Simulation summary

When trigonal TiSeTe (P$\bar{3}$m1, No. 164) is calculated with optB88-vdW, the unit-cell volume (Z = 2) is 147.6 Å³.
We ran DFT (PBE) on beta-brass (CuZn) (Pm$\bar{3}$m, No. 221) and found that its unit cell volume (2 atoms) is 26.14 Å³.
We ran SevenNet-0 (machine-learned potential) on cubic Si$_3$Sb$_4$ (Fd$\bar{3}$m, No. 227) and found that its volume of the conventional unit cell is 1481 Å³, its number of atoms in the cell is 56 and its volume per atom is 26.44 Å³.
We ran DFT-LDA on cubic Na$_2$LiNiH$_6$ (Fm$\bar{3}$m, No. 225) and found that its unit-cell volume is 335.2 Å³ and its number of atoms in the cell is 40.
We ran DFT (PBE) on trigonal SrSiH$_8$ (P$\bar{3}$1c, No. 163) and found that its unit cell volume (20 atoms) is 196.6 Å³.
We ran SevenNet-0 (machine-learned potential) on trigonal Hf$_2$SiN$_4$ (P$\bar{3}$m1, No. 164) and found that its unit cell volume is 93.11 Å³, its number of formula units Z is 1 and its volume per atom is 13.30 Å³.
We ran HSE06 hybrid DFT on rhombohedral SrSnTi$_2$O$_6$ (R3, No. 146) and found that its volume of the unit cell (hexagonal axes) is 435.3 Å³ and its number of atoms in the cell is 30.
When trigonal Li$_4$Sc$_2$Nb$_2$C$_3$ (P$\bar{3}$m1, No. 164) is calculated with r2SCAN meta-GGA, the unit-cell volume is 185.4 Å³ and the number of formula units Z is 1.
When monoclinic Ca$_2$TiWO$_6$ (P2$_1$/c, No. 14) is calculated with r2SCAN+U, the volume of the conventional unit cell (20 atoms) is 232.4 Å³.
When tetragonal Ti$_5$Rh$_4$Cu (P4/mmm, No. 123) is calculated with r2SCAN meta-GGA, the unit cell volume (Z = 1) is 146.7 Å³.
We ran DFT (PBEsol) on zircon scandium vanadate and found that its volume of the unit cell (Z = 4) is 278.4 Å³.
We ran PET-OMAD-S (machine-learned potential) on MgHg2Te3 (P3m1) and found that its volume of the unit cell (6 atoms) is 205.1 Å³.